Calculated properties

AlBN2 (space group P-4m2) ((110)-plane biaxial strain: -1%) was studied in PBEsol, where its strain perpendicular to the (110) plane equals 0.919 %.